formula; space group; functional; remark; result
ScCuTe₂; No. 160; HSE06 hybrid DFT; -; "calculated least direct gap 1.55 eV; density 5.67 g/cm³; energy above competing phases -23 meV/atom"
Ga₂AgTi; No. 156; MACE-MPA-0 (machine-learned potential); doubtful: the cell is unstable against strain in DFT; "shear modulus (Hill average) 16.14 GPa; Young's modulus (Hill average) 45.41 GPa; elastic constant C11 107.3 GPa; elastic constant C12 74.94 GPa; elastic constant C13 57.44 GPa; elastic constant C33 134.6 GPa"